r2SCAN+rVV10 run on tetragonal KAg2AsO4 (I-42m, No. 121) finished: volume of the unit cell (Z = 2) = 239.2 Å³
DFT-PBEsol run on rhombohedral Fe3Pb2 (R-3m, No. 166) finished: unit-cell volume (hexagonal axes, 30 atoms) = 502.4 Å³